Crystal  Space group  Method  Result
Ti3PdPt2Zn2Al  Amm2  r2SCAN meta-GGA  quadrupole coupling size (Zn) 14.4 MHz; highest NQR line (Zn) 4.28 MHz; field gradient Vzz (Al) 1.62 ×10²¹ V/m²; field gradient's asymmetry (Al) 0.24; quadrupole coupling size (Al) 5.74 MHz; highest NQR line (Al) 1.70 MHz
Hf-Pd-Zn compound HfPd9Zn2  P4/mmm  r2SCAN meta-GGA  quadrupole coupling size (Zn) 0.587 MHz; highest NQR line (Zn) 0.176 MHz
strontium gallium tantalum oxide (Sr3Ga2TaO9)  P-3m1  r2SCAN meta-GGA  quadrupole coupling size (Ta) 102 MHz; highest NQR line (Ta) 21.8 MHz
PtAsS  Pca21  r2SCAN meta-GGA  quadrupole coupling size (S) 10.3 MHz; highest NQR line (S) 5.70 MHz
Mg-In-Al compound Mg5InAl  C2/c  r2SCAN meta-GGA  quadrupole coupling size (Al) 10.0 MHz; highest NQR line (Al) 2.98 MHz
V6Cr2Ga  C2/m  r2SCAN meta-GGA  quadrupole coupling size (Ga) 7.29 MHz; highest NQR line (Ga) 3.69 MHz
cesium lithium aluminum oxide (Cs2Li3AlO4)  Ibam  r2SCAN meta-GGA  quadrupole coupling size (Al) 8.94 MHz; highest NQR line (Al) 2.68 MHz; field gradient Vzz (O) 1.80 ×10²¹ V/m²; field gradient's asymmetry (O) 0.78; quadrupole coupling size (O) 1.12 MHz; highest NQR line (O) 0.306 MHz
TaV4Sb4  I4/m  r2SCAN meta-GGA  quadrupole coupling size (V) 3.29 MHz; highest NQR line (V) 0.653 MHz; field gradient Vzz (Sb) -14.9 ×10²¹ V/m²; field gradient's asymmetry (Sb) 0.58; quadrupole coupling size (Sb) 196 MHz; highest NQR line (Sb) 55.5 MHz
CaCl3F12  R3c  r2SCAN meta-GGA  quadrupole coupling size (Cl) 128 MHz; highest NQR line (Cl) 63.8 MHz
sodium copper ruthenium chloride (NaCu2RuCl8)  P-1  r2SCAN+U+rVV10  quadrupole coupling size (Cu) 35.3 MHz; highest NQR line (Cu) 18.2 MHz; field gradient Vzz (Ru) 12.6 ×10²¹ V/m²; field gradient's asymmetry (Ru) 0.58; quadrupole coupling size (Ru) 140 MHz; highest NQR line (Ru) 39.6 MHz
Hf-Cr-Ir compound HfCrIr2  P4/mmm  r2SCAN meta-GGA  quadrupole coupling size (Cr) 5.76 MHz; highest NQR line (Cr) 2.88 MHz
YFeRuGe2  I-4m2  r2SCAN meta-GGA  quadrupole coupling size (Ru) 4.22 MHz; highest NQR line (Ru) 1.22 MHz; field gradient Vzz (Ge) 5.79 ×10²¹ V/m²; field gradient's asymmetry (Ge) 0.16; quadrupole coupling size (Ge) 27.5 MHz; highest NQR line (Ge) 4.57 MHz